Calculated properties

r²SCAN run on monoclinic BiTeO4 [C2] finished: calculated Eg (direct) = 3.12 eV, bandgap calculated with spin–orbit coupling (SOC) = 2.82 eV
HSE run on hexagonal CsIF2 [P63/mmc] finished: calculated Eg (direct) = 3.93 eV, bandgap calculated with spin–orbit coupling (SOC) = 3.64 eV, calculated lowest direct bandgap including spin-orbit interaction = 3.64 eV